{"compound": "monoclinic SnSrSe2", "space_group": "C2/c", "method": "r2SCAN+rVV10", "total magnetic moment [μB/formula unit]": 0.00}
{"compound": "orthorhombic Cu5GdMg", "space_group": "Pnma", "method": "PBE+U", "total magnetic moment [μB/formula unit]": 0.00}
{"compound": "VMn", "space_group": "Pm-3m", "method": "r2SCAN meta-GGA", "total magnetic moment [μB/formula unit]": 0.21}
{"compound": "orthorhombic Al2NbTi2", "space_group": "Pnma", "method": "r2SCAN meta-GGA", "total magnetic moment [μB/formula unit]": 0.00}
{"compound": "YMn2Si2", "space_group": "I4/mmm", "method": "r2SCAN meta-GGA", "total magnetic moment [μB/formula unit]": 0.00}
{"compound": "orthorhombic InCo2Pr", "space_group": "Pmma", "method": "r2SCAN meta-GGA", "remark": "4f moments left out; the magnetic order is undecided", "total magnetic moment [μB/formula unit]": 3.70}
{"compound": "tetragonal Al9Fe4", "space_group": "P4/mmm", "method": "r2SCAN meta-GGA", "total magnetic moment [μB/formula unit]": 0.00}
{"compound": "tetragonal Al4AgNa2Si2", "space_group": "P4/nmm", "method": "r2SCAN meta-GGA", "total magnetic moment [μB/formula unit]": 0.00}
{"compound": "orthorhombic Sr2PO3N", "space_group": "Pnma", "method": "r2SCAN meta-GGA", "total magnetic moment [μB/formula unit]": 0.00}
{"compound": "Rb2NaYI6", "space_group": "Fm-3m", "method": "r2SCAN+rVV10", "total magnetic moment [μB/formula unit]": 0.00}
{"compound": "ZrTi2Sn", "space_group": "P42/mmc", "method": "r2SCAN meta-GGA", "total magnetic moment [μB/formula unit]": 0.00}
{"compound": "rhombohedral Cu2Ni3", "space_group": "R-3m", "method": "r2SCAN meta-GGA", "remark": "other calculations of this phase find no net moment", "total magnetic moment [μB/formula unit]": 1.90}
{"compound": "tetragonal ReHfKO6", "space_group": "P4/nmm", "method": "r2SCAN meta-GGA", "total magnetic moment [μB/formula unit]": 0.00}
{"compound": "triclinic UAg2KCl8", "space_group": "P-1", "method": "r2SCAN+U", "total magnetic moment [μB/formula unit]": 1.00}
{"compound": "monoclinic As2O3", "space_group": "Pc", "method": "r2SCAN+rVV10", "total magnetic moment [μB/formula unit]": 0.00}
{"compound": "orthorhombic PtMnTe2", "space_group": "Pmma", "method": "r2SCAN meta-GGA", "remark": "doubtful: it relaxed to a cell whose proportions differ from the given one's by over 8%; another spin order may be lower", "total magnetic moment [μB/formula unit]": 4.24}